With r2SCAN, we obtain for Mg6CuGa2 (space group P-62m) an E_hull of 23 meV atom⁻¹, a cohesion energy of 2.33 eV/atom, a total density of states (TDOS) at E_F of 0.34 per eV per atom, a bare electronic specific heat coefficient γ of 7.29 mJ/(mol K²) and a crystal density of 3.39 g/cm^3.